AgCa2GaTe4 in I-42m, no. 121 / DFT-PBEsol / unit cell volume 575.9 Å³ / number of atoms in the cell 16
ZnTlGaO4 in R3m, no. 160 / DFT-PBEsol / volume of the conventional unit cell (hexagonal axes) 257.7 Å³ / number of formula units Z 3
TaMoIr10 in C2/m, no. 12 / DFT-r2SCAN / unit cell volume (Z = 2) 348.3 Å³
CaV2O4 in Fd-3m, no. 227 / DFT-r2SCAN / cell volume 666.6 Å³ / number of atoms in the cell 56 / volume per atom 11.90 Å³